compound & space group & case & functional & result \\
\hline
spinel ZnGa$_2$O$_4$ & - & on the r2SCAN structure & HSE06 hybrid DFT & calculated direct gap E$_g$^dir 4.61 eV \\
ZrTiN$_2$ & R-3m, no. 166 & - & r2SCAN meta-GGA & spectral reflectance R(λ) at 450 nm 42 %; spectral reflectance R(λ) at 550 nm 79 %; spectral reflectance R(λ) at 633 nm 87 %; spectral reflectance R(λ) at 650 nm 88 % \\